Computed values

With WC, we obtain for AlO₆PbSrTa (F4̄3m) (remark: doubtful: the cell and its end members may not have kept one structure) an energy of mixing from Sr2AlTaO6 and Pb2AlTaO6 in the Fm-3m structure of -0.851 meV/atom.